Calculated properties

Crystal	Symmetry	Theory	Conventional cell volume [Å³]	Number of atoms in the cell
SrCu<sub>2</sub>O<sub>4</sub>	Ibam	GGA-PBEsol	382.5	28